We ran r2SCAN+rVV10 with HSE06 band edges on cubic Fe(100) on a tetragonal PbClF(001) substrate (remark: this method failed a lab check: a barrier's change between two metals on one substrate) and found that its electron barrier is 0.247 eV and its hole barrier is 4.04 eV. When hole carriers in C3 Ca3 Ir1 N3 [P6$_3$/m, no. 176] is calculated with r2SCAN with spin–orbit coupling (remark: The undoped crystal's own electrons and holes change the coefficient by 10 μV/K or more up to 10¹⁸ per cm³ at 600 K and up to 10¹⁹ at 900 K, and the second set's often at heavier doping and lower temperature too. Those values, of which some even have their sign reversed, hang on the gap, and on giving electrons and holes the same relaxation time. r2SCAN usually makes a gap too narrow. HSE06 gives these bands a gap of 1.43 eV), the Seebeck coefficient at 600 K (doping 1e+18 per cm³) is 793 μV/K, the Seebeck coefficient at 600 K (doping 1e+19 per cm³) is 608 μV/K, the Seebeck coefficient at 600 K (doping 1e+20 per cm³) is 409 μV/K and the Seebeck coefficient at 600 K (doping 1e+21 per cm³) is 208 μV/K. When Cl8 I2 Os1 [C2/m, no. 12] is calculated with DFT-HSE06, the calculated band gap is 0.50 eV. When NH4Ho(SO4)2·H2O [P21/c] is calculated with DFT-r2SCAN, the electron density of states mass is 0.55 m_e, the effective density of conduction states at 300 K is 1e+19 per cm³, the distance to the next conduction band is 0.23 eV, the hole mass is 22 m_e, the hole density of states mass is 14 m_e and the effective density of valence states at 300 K is 1.3e+21 per cm³. We ran r2SCAN+rVV10 on Ag2 Hf1 Te4 Tl2 [C2/m, no. 12] and found that its electron mass (along b) is 0.15 m_e, its electron mass (at 11° from c) is 0.81 m_e and its electron mass (at 11° from the normal to the bc plane) is 1.7 m_e. We ran DFT-r2SCAN on Ag2 Ge1 S2 Se1(110) [Cmc2$_1$, no. 36] (18.0 Å film) and found that its calculated smallest direct gap is 1.163 eV. When CsCl-type strontium telluride [Pm$\bar{3}$m, no. 221] is calculated with DFT-r2SCAN, the energy of formation is -1.77 eV/atom. We ran DFT-r2SCAN on Ca2 Mn1 N3 [C2/c, no. 15] (at 300 K) and found that its median free path (heat carriers) is 6.0 nm, its median speed (heat carriers) is 3.0 km/s and its median lifetime (heat carriers) is 1.9 ps.